Within derived from the RPA on the spins' coupling (on r2SCAN+U's orbitals), PbNiF6 in R-3 (remark: too small to rank the orders) is found to have a lead of the best antiparallel order over parallel spins by the RPA of 2 meV per magnetic atom.